cubic ReO3 (space group Pm-3m) by PBEsol (remark: doubtful) → volume of the conventional unit cell 53.48 Å³, number of atoms in the cell 4, volume per atom 13.37 Å³
CaSeO4 (space group P2/c) by r2SCAN → cell volume (12 atoms) 143.0 Å³
Zn2Pb4Se4TeS (space group Amm2) by PBEsol → unit-cell volume 629.1 Å³, number of formula units Z 2
NbLi3Se4 (space group P-43m) by HSE06 → volume of the conventional unit cell (8 atoms) 248.1 Å³, volume per atom 31.01 Å³
AsS (space group P-3m1) by r²SCAN+D3(BJ) → unit cell volume (12 atoms) 250.6 Å³, volume per atom 20.88 Å³
Ni3Ba2Te2O12 (space group R3) by r²SCAN+U → conventional cell volume (hexagonal axes) 825.4 Å³, number of atoms in the cell 57
Ru5Mo2Ti3 (space group P4/mmm) by MACE-MPA-0 (machine-learned potential) → unit cell volume 146.7 Å³, number of atoms in the cell 10
B2 CsCl by PBEsol → unit cell volume 67.47 Å³, number of atoms in the cell 2
Nb2Ta15Ti2Bi5O54 (space group P1) by r²SCANh → unit cell volume (Z = 1) 975.0 Å³
Ta2V2GeSi (space group P4mm) by SevenNet-0 (machine-learned potential) → volume of the conventional unit cell (6 atoms) 90.45 Å³, volume per atom 15.08 Å³
Ba3AuO4 (space group I4/mmm) by r²SCAN+rVV10 → conventional cell volume (32 atoms) 619.5 Å³
Ti5Na4O12 (space group P-3) by r2SCAN → unit-cell volume (21 atoms) 233.3 Å³